Calculations on trigonal Nb$_2$Pb$_4$O$_9$ (P-3m1, No. 164) with DFT-PBE yield a unit-cell volume (Z = 1) of 246.2 Å³.
With DFT (LDA), we obtain for rhombohedral CuPt$_3$CaSr (R3m, No. 160) a unit-cell volume (hexagonal axes) of 321.8 Å³ and a number of atoms in the cell of 18.
With PET-MAD-S 1.6 (machine-learned potential), we obtain for Cd3Hg2Se2S3 (Imm2) a unit-cell volume (20 atoms) of 540.6 Å³.
With DFT (r2SCAN), we obtain for orthorhombic ScRbCsF$_5$ (Pmmm, No. 47) a unit-cell volume of 172.9 Å³ and a number of formula units Z of 1.